Simulation summary

With r2SCAN meta-GGA, we obtain for Ag2TcF6 (space group P42/mnm) a volume of the conventional unit cell (Z = 2) of 287.1 Å³. With MS2, we obtain for ZrPt3 (space group I4/mmm, tetragonal) a volume of the conventional unit cell of 128.3 Å³, a number of atoms in the cell of 8 and a volume per atom of 16.04 Å³. With vdW-DF-cx, we obtain for TaMnRuAl (space group F-43m, cubic) a volume of the conventional unit cell (16 atoms) of 221.3 Å³. Calculations on Ni4TiSiO8 (space group F-43m, cubic) with SevenNet-l3i5 (machine-learned potential) yield a volume of the conventional unit cell (56 atoms) of 566.8 Å³. Calculations on SrCl2 (space group Pnnm, orthorhombic) with r2SCAN meta-GGA (remark: doubtful: two programs disagree under PBEsol) yield a volume of the conventional unit cell (6 atoms) of 197.4 Å³ and a volume per atom of 32.91 Å³. Calculations on Ta5Mn4Ni (space group P4/mmm, tetragonal) with DFT (PBEsol) yield a volume of the conventional unit cell of 139.1 Å³ and a number of formula units Z of 1. Calculations on CdGa4P4S (space group R3m, rhombohedral) with r2SCAN meta-GGA yield a volume of the conventional unit cell (hexagonal axes) of 633.3 Å³ and a number of atoms in the cell of 30. Calculations on EuBiW2O9 (space group Pnma) with r2SCAN+rVV10 yield a volume of the conventional unit cell of 722.3 Å³, a number of formula units Z of 4 and a volume per atom of 13.89 Å³. With MEAM (force field), we obtain for L10 NiCu (space group P4/mmm) a volume of the conventional unit cell (Z = 1) of 22.70 Å³. With MS-B86bl, we obtain for NbRe4 (space group I4/mmm, tetragonal) a volume of the conventional unit cell (10 atoms) of 151.7 Å³ and a volume per atom of 15.17 Å³. Calculations on WMo3 (space group P2/m) with DFT (PBEsol) yield a volume of the conventional unit cell (4 atoms) of 61.80 Å³. Calculations on CuBe2BS4 (space group Pmn21, orthorhombic) with HSE06 hybrid DFT yield a volume of the conventional unit cell of 228.5 Å³ and a number of formula units Z of 2. With r2SCAN+SOC, we obtain for Au2GeSe3 (space group Imm2) a volume of the conventional unit cell (Z = 2) of 302.0 Å³. Calculations on In2AlGaN3Sb (space group Cm, monoclinic) with HSE06 hybrid DFT yield a volume of the conventional unit cell of 292.4 Å³ and a number of atoms in the cell of 16. With optPBE-vdW, we obtain for Zr6MnPb2 (space group P-62m, hexagonal) a volume of the conventional unit cell (Z = 1) of 201.0 Å³. Calculations on BeCu2Br4 (space group I-42m, tetragonal) with r2SCAN meta-GGA yield a volume of the conventional unit cell (14 atoms) of 333.4 Å³ and a volume per atom of 23.81 Å³. With MACE-MPA-0 (machine-learned potential), we obtain for Li2O (space group Fm-3m, cubic) a volume of the conventional unit cell (Z = 4) of 101.4 Å³. With HSE06 hybrid DFT, we obtain for NaBaLaBr6 (space group P3) a volume of the conventional unit cell of 278.6 Å³ and a number of formula units Z of 1. With DFT (PBE), we obtain for Li2GeTeO6 (space group R3, rhombohedral) a volume of the conventional unit cell (hexagonal axes, 30 atoms) of 293.7 Å³. Calculations on trigonal Te with PBEsol+D3 yield a volume of the conventional unit cell (3 atoms) of 92.75 Å³. Calculations on thortveitite-type Cd2V2O7 with r2SCAN+U yield a volume of the conventional unit cell (Z = 2) of 309.5 Å³. Calculations on TiCoCu2 (space group Pmmm) with MACE-MPA-0 (machine-learned potential) yield a volume of the conventional unit cell of 51.02 Å³ and a number of atoms in the cell of 4. Calculations on Zr4Si2CN (space group P-3m1, trigonal) with r2SCAN meta-GGA yield a volume of the conventional unit cell (8 atoms) of 126.7 Å³ and a volume per atom of 15.84 Å³. With r2SCAN+D3(BJ), we obtain for W2ReS3Se3 (space group Cm, monoclinic) a volume of the conventional unit cell (18 atoms) of 345.2 Å³. Calculations on MgLaCu2Zn2 (space group P-3m1) with DFT (PBEsol) yield a volume of the conventional unit cell (6 atoms) of 108.8 Å³. With DFT (PBEsol), we obtain for Na2Te (space group Fm-3m) a volume of the conventional unit cell (12 atoms) of 381.5 Å³. Calculations on CdI2-type FeBr2 with DFT-LDA yield a volume of the conventional unit cell of 66.50 Å³ and a number of formula units Z of 1. Calculations on ScBN2 (space group Pmmn) with rev-vdW-DF2 yield a volume of the conventional unit cell (Z = 2) of 76.69 Å³. With DFT (PBE), we obtain for Na3TiF8 (space group Cmcm, orthorhombic) a volume of the conventional unit cell (48 atoms) of 720.4 Å³ and a volume per atom of 15.01 Å³. With AM05, we obtain for Hf2Ti2O (space group P4/mmm, tetragonal) a volume of the conventional unit cell of 78.09 Å³ and a number of formula units Z of 1. Calculations on Rh14ZnAl (space group P4/mmm, tetragonal) with r2SCAN meta-GGA yield a volume of the conventional unit cell of 219.2 Å³ and a number of atoms in the cell of 16. Calculations on Zn2SnPbAs2Sb2 (space group Fmm2, orthorhombic) with r2SCAN meta-GGA yield a volume of the conventional unit cell of 930.0 Å³ and a number of atoms in the cell of 32.